Q: What does DFT-PBE give for V₃Rh₂PtGa₃ (P6̄2m)?
A: The volume of the unit cell is 128.9 Å³ and the number of atoms in the cell is 9.

Q: What does r2SCAN, at 300 K with vibrations give for LiGdF₄ (I4₁/a)?
A: The volume of the unit cell is 302.4 Å³ and the number of atoms in the cell is 24.

Q: What does HSE06+D3 give for beta-CuI (P3̄m1)?
A: The volume of the unit cell is 111.9 Å³ and the number of formula units Z is 2.

Q: What does DFT-r2SCAN give for Zr₃N₄ (P6₃/m)?
A: The volume of the unit cell is 238.3 Å³ and the number of atoms in the cell is 14.

Task: estimate the SevenNet-l3i5 (machine-learned potential) result for SrSO₃ (P2₁/m).
Answer: volume of the unit cell 148.7 Å³, number of atoms in the cell 10 and volume per atom 14.87 Å³

Q: What does DFT-r2SCAN give for LuAuSn (P6₃mc)?
A: The volume of the unit cell (Z = 2) is 136.1 Å³.

Q: What does r2SCAN+rVV10 give for Al2RhSe5 (Pbam)?
A: The volume of the unit cell is 732.2 Å³, the number of atoms in the cell is 32 and the volume per atom is 22.88 Å³.

Q: What does PBE+D3(BJ) give for 1T-PtSe₂ (P3̄m1)?
A: The volume of the unit cell (3 atoms) is 59.20 Å³.

Q: What does rSCAN give for IrRhCdAl (F4̄3m)?
A: The volume of the unit cell is 239.1 Å³, the number of atoms in the cell is 16 and the volume per atom is 14.94 Å³.

Q: What does DFT-r2SCAN give for Pb₂Si₂₃O₄₇(O₂) (P1)?
A: The volume of the unit cell (74 atoms) is 1118 Å³.

Q: What does DFT-r2SCAN give for Ca3PuN4 (C2/m)?
A: The volume of the unit cell is 466.6 Å³, the number of formula units Z is 4 and the volume per atom is 14.58 Å³.

Task: estimate the PET-OMAD-S (machine-learned potential) result for Zr₂MgIn (Pmmm).
Answer: volume of the unit cell (4 atoms) 84.48 Å³

Task: estimate the DFT-r2SCAN result for Ta₆Ru₆AsTe₂₃ (Cm).
Answer: volume of the unit cell (72 atoms) 1960 Å³

Q: What does r2SCAN+U give for strontium hexaferrite (SrFe₁₂O₁₉)?
A: The volume of the unit cell is 695.0 Å³ and the number of formula units Z is 2.

Q: What does DFT-r2SCAN give for Fr₂Ga₂Sb₂O₇ (P3̄m1)?
A: The volume of the unit cell is 277.0 Å³ and the number of atoms in the cell is 13.

Q: What does optPBE-vdW give for GaB₄P₄Sb (Imm2)?
A: The volume of the unit cell (20 atoms) is 295.5 Å³ and the volume per atom is 14.77 Å³.

Task: estimate the r2SCAN+rVV10 result for CaNi₃ (R3̄m).
Answer: volume of the unit cell (hexagonal axes) 504.0 Å³, number of atoms in the cell 36 and volume per atom 14.00 Å³

Q: What does r2SCAN+D3(BJ)-ATM give for LuScNb₂O₈ (Cm)?
A: The volume of the unit cell is 340.3 Å³, the number of atoms in the cell is 24 and the volume per atom is 14.18 Å³.

Q: What does DFT-r2SCAN give for delta-AuSn (P63/mmc)?
A: The volume of the unit cell (4 atoms) is 92.00 Å³ and the volume per atom is 23.00 Å³.

Task: estimate the DFT-PBE result for I (P3121).
Answer: volume of the unit cell 429.8 Å³, number of atoms in the cell 9 and volume per atom 47.76 Å³

Q: What does DFT-PBEsol give for cubic perovskite PbSnO₃?
A: The volume of the unit cell (5 atoms) is 69.28 Å³.

Task: estimate the DFT-r2SCAN result for Ni6CuGa5 (Cmmm).
Answer: volume of the unit cell 281.8 Å³, number of formula units Z 2 and volume per atom 11.74 Å³

Task: estimate the DFT-HSE06 result for ordered Mn₈Sn₀.₅Ge₀.₅ (C2/m).
Answer: volume of the unit cell (36 atoms) 395.3 Å³

Task: estimate the DFT-r2SCAN result for Cs4SnPb3Br12 (I4/m).
Answer: volume of the unit cell 1615 Å³ and number of formula units Z 2